| formula | space group | case | method | mean nearest neighbour distances (V–B) [Å] | mean nearest neighbour distances (Al–B) [Å] |
|---|---|---|---|---|---|
| VₓAl₁₋ₓB₂ (x = 0.75) | P6/mmm, hexagonal | substitutionally disordered alloy | r2SCAN | 2.31 | 2.31 |